First-principles data

## Y6Ga2O in Fm-3m
SevenNet-l3i5 (machine-learned potential) results
heat of formation: -0.91 eV/atom

## tetragonal Y-Sc-Pd compound YSc2Pd3 in P4/mmm
rev-vdW-DF2 results
remark: doubtful: it includes the strain energy of another functional's geometry
heat of formation: -0.90 eV/atom

## triclinic ruthenium vanadium oxide RuV2O5 in P-1
r2SCAN+U results
heat of formation: -2.07 eV/atom

## triclinic magnesium cadmium mercury oxide MgCdHg3O5 in P1
GGA-PBEsol results
heat of formation: -0.86 eV/atom